Computed values

Formula; Space group; Theory; Remark; Result
monoclinic C10H11BrO; P2_1; r2SCAN+rVV10; -; "pressure coefficient of the band gap dE_g/dP -136 meV/GPa; computed volumetric deformation potential of the energy gap 1.48 eV; computed slope of the minimum direct gap vs. ln(V/V0) 1.31 eV; bulk modulus under hydrostatic loading 10.9 GPa"
Tutton salt Rb2Co(SeO4)2·6H2O; -; r2SCAN+U; -; "pressure coefficient of the band gap dE_g/dP -62.4 meV/GPa; computed volumetric deformation potential of the energy gap 1.61 eV; computed slope of the minimum direct gap vs. ln(V/V0) 1.62 eV; logarithmic derivative of the magnetic moment with respect to volume -0.01; bulk modulus under hydrostatic loading 25.9 GPa"
Hg3BeSe4; I-42m; r2SCAN+rVV10; -; "pressure coefficient of the band gap dE_g/dP 38.3 meV/GPa; computed volumetric deformation potential of the energy gap -2.28 eV; computed slope of the minimum direct gap vs. ln(V/V0) -2.28 eV; bulk modulus under hydrostatic loading 59.5 GPa"
hexagonal Sr2CuAgAs2; P-6m2; r²SCAN; -; "pressure coefficient of the band gap dE_g/dP 63.9 meV/GPa; computed volumetric deformation potential of the energy gap -3.60 eV; computed slope of the minimum direct gap vs. ln(V/V0) -3.60 eV; bulk modulus under hydrostatic loading 56.4 GPa"
orthorhombic La4Au2O9; Pbcn; r²SCAN; -; "pressure coefficient of the band gap dE_g/dP 0.5 meV/GPa; computed volumetric deformation potential of the energy gap -0.06 eV; computed slope of the minimum direct gap vs. ln(V/V0) -0.13 eV; bulk modulus under hydrostatic loading 114 GPa"
AgBSe2; Pna21; r²SCAN; -; "pressure coefficient of the band gap dE_g/dP 68.1 meV/GPa; computed volumetric deformation potential of the energy gap -5.36 eV; computed slope of the minimum direct gap vs. ln(V/V0) -5.36 eV; bulk modulus under hydrostatic loading 78.7 GPa"
monoclinic BiCuGe2S6; C2/c; r²SCAN; -; "pressure coefficient of the band gap dE_g/dP -41.4 meV/GPa; computed volumetric deformation potential of the energy gap 1.62 eV; bulk modulus under hydrostatic loading 39.2 GPa"
monoclinic difluorobenzene (C6H4F2); P2_1/c; r2SCAN+rVV10; -; "pressure coefficient of the band gap dE_g/dP -82.4 meV/GPa; computed volumetric deformation potential of the energy gap 0.89 eV; computed slope of the minimum direct gap vs. ln(V/V0) 0.60 eV; bulk modulus under hydrostatic loading 10.8 GPa"
tetragonal PZT 75/25 (Pb4Zr3TiO12); I4mm; r²SCAN; -; "pressure coefficient of the band gap dE_g/dP 4.0 meV/GPa; computed volumetric deformation potential of the energy gap -0.45 eV; bulk modulus under hydrostatic loading 113 GPa"
melilite-type Na2LiBe2F7; -; r²SCAN; -; "pressure coefficient of the band gap dE_g/dP 106 meV/GPa; computed volumetric deformation potential of the energy gap -4.51 eV; computed slope of the minimum direct gap vs. ln(V/V0) -5.14 eV; bulk modulus under hydrostatic loading 42.4 GPa"
tetragonal Sm2Fe2O3Se2; I4/mmm; r²SCAN; "4f levels left out; 4f moments left out"; "pressure coefficient of the band gap dE_g/dP -3.6 meV/GPa; computed volumetric deformation potential of the energy gap 0.30 eV; computed slope of the minimum direct gap vs. ln(V/V0) 0.25 eV; logarithmic derivative of the magnetic moment with respect to volume 0.12; bulk modulus under hydrostatic loading 84.1 GPa"
rhombohedral Bi2TeS2; R-3m; r2SCAN+rVV10; -; "pressure coefficient of the band gap dE_g/dP -101 meV/GPa; computed volumetric deformation potential of the energy gap 3.05 eV; computed slope of the minimum direct gap vs. ln(V/V0) 1.40 eV; bulk modulus under hydrostatic loading 30.3 GPa"
rhombohedral rubidium iodate (RbIO3); R3m; r²SCAN; -; "pressure coefficient of the band gap dE_g/dP -142 meV/GPa; computed volumetric deformation potential of the energy gap 3.69 eV; computed slope of the minimum direct gap vs. ln(V/V0) 3.69 eV; bulk modulus under hydrostatic loading 26.1 GPa"
orthorhombic KSrNb2O6F; Immm; r²SCAN; -; "pressure coefficient of the band gap dE_g/dP 21.8 meV/GPa; computed volumetric deformation potential of the energy gap -1.46 eV; computed slope of the minimum direct gap vs. ln(V/V0) -0.92 eV; bulk modulus under hydrostatic loading 66.8 GPa"
LiLa2RuO6; P21/c; r²SCAN; -; "pressure coefficient of the band gap dE_g/dP -14.7 meV/GPa; computed volumetric deformation potential of the energy gap 1.49 eV; computed slope of the minimum direct gap vs. ln(V/V0) 1.49 eV; logarithmic derivative of the magnetic moment with respect to volume 0.15; bulk modulus under hydrostatic loading 101 GPa"
monoclinic RbNa2Mn3(P2O7)2Cl; C2/c; r2SCAN+U; -; "pressure coefficient of the band gap dE_g/dP 7.3 meV/GPa; computed volumetric deformation potential of the energy gap -0.43 eV; computed slope of the minimum direct gap vs. ln(V/V0) -0.16 eV; logarithmic derivative of the magnetic moment with respect to volume 0.04; bulk modulus under hydrostatic loading 59.1 GPa"